Computed values

- AuBa2Pt3Zn4 [P-4m2]: DFT-r2SCAN formation enthalpy -0.7 eV atom⁻¹
- TaPd5Si [P4/mmm]: DFT (LDA) (remark: doubtful: it includes the strain energy of another functional's geometry) formation enthalpy -0.6 eV atom⁻¹